Simulation summary

TiSn2O4 (P4_2/mbc) by r2SCAN -> unit cell volume (28 atoms) 432.7 Å³
Ag3K3Sb2 (R-3m) by HSE06 -> unit cell volume (hexagonal axes) 770.1 Å³, number of atoms in the cell 24
In5GaPBi5 (Pmm2) by PBE+D3(BJ) -> unit cell volume (Z = 1) 332.3 Å³
AlSc2P3 (Immm) by PBE -> unit cell volume (12 atoms) 217.0 Å³
ordered Hg0.25Zn0.75Se0.5Te0.5 (P3m1) by PET-MAD-S 1.6 (machine-learned potential) -> unit cell volume 217.8 Å³, number of atoms in the cell 8, volume per atom 27.23 Å³
MoTi4 (I4/m) by r2SCAN -> unit cell volume (Z = 2) 168.2 Å³
Al16Os7Hf6 (Fm-3m) by PBEsol -> unit cell volume (Z = 4) 1829 Å³, volume per atom 15.77 Å³
BaGa2O4 (barium gallate) (P2_1) by r2SCAN -> unit cell volume (28 atoms) 442.0 Å³
CoAgAl2 (P4/mmm) by PBEsol -> unit cell volume (4 atoms) 54.46 Å³
GePb3C3Sn (Amm2) by HISS -> unit cell volume 321.6 Å³, number of atoms in the cell 16
Fe2CoGa (F-43m) by r2SCAN -> unit cell volume (Z = 4) 187.7 Å³, volume per atom 11.73 Å³
Sr3AsBi (Pm-3m) by PBEsol -> unit cell volume 194.9 Å³, number of formula units Z 1
AuAgY2Sr2Se2Te4 (Amm2) by r2SCAN -> unit cell volume (24 atoms) 694.0 Å³
CsHgInCl6 (P312) by SCAN -> unit cell volume 308.1 Å³, number of atoms in the cell 9
MoCrO6 (P4mm) by r2SCAN (remark: doubtful: it relaxed to a cell whose proportions differ from the given one's by over 8%) -> unit cell volume 109.2 Å³, number of atoms in the cell 8, volume per atom 13.65 Å³
Sr3GeSe4 (Pm-3m) by revPBE -> unit cell volume 243.3 Å³, number of atoms in the cell 8
EuPtAs (I41md) by r2SCAN -> unit cell volume 266.3 Å³, number of atoms in the cell 12, volume per atom 22.19 Å³
AuPtW (P4/nmm) by PET-OMat-S (machine-learned potential) -> unit cell volume 98.86 Å³, number of formula units Z 2
1T-tantalum ditelluride (P-3m1) by rVV10 -> unit cell volume (3 atoms) 84.59 Å³
Bi2Cs4O5 (Cm) by r2SCAN -> unit cell volume 623.6 Å³, number of formula units Z 2
AlB2-type vanadium diboride (P6/mmm) by r2SCAN -> unit cell volume 23.31 Å³, number of formula units Z 1, volume per atom 7.769 Å³
Hg2AsCl (R3m) by PET-MAD-S 1.6 (machine-learned potential) -> unit cell volume (hexagonal axes, 12 atoms) 364.4 Å³, volume per atom 30.36 Å³
H-type lanthanum disilicate by r2SCAN -> unit cell volume (44 atoms) 582.1 Å³
Sn2Mn2Ba (I4/mmm) by HISS -> unit cell volume (10 atoms) 277.1 Å³
Ni2ZrHf3 (Cmcm) by r2SCAN -> unit cell volume 428.6 Å³, number of formula units Z 4
Cs2MnF6 (cesium hexafluoromanganate(IV)) (P-3m1) by PET-OMat-S (machine-learned potential) -> unit cell volume 174.5 Å³, number of atoms in the cell 9, volume per atom 19.39 Å³
NiTaHfP (P2_1/m) by r2SCAN -> unit cell volume 120.9 Å³, number of formula units Z 2, volume per atom 15.11 Å³
Ni2CoSi6 (I4/mmm) by PBEsol -> unit cell volume 229.4 Å³, number of formula units Z 2
perovskite yttrium chromite by r2SCAN+U -> unit cell volume 219.0 Å³, number of atoms in the cell 20
TiSHI (R3m) by rVV10 -> unit cell volume (hexagonal axes) 215.6 Å³, number of formula units Z 3
AlCu2BSe4 (I-4) by r2SCAN -> unit cell volume 307.2 Å³, number of atoms in the cell 16
Na2TaNbO6 (R3) by PBEsol -> unit cell volume (hexagonal axes) 356.7 Å³, number of formula units Z 3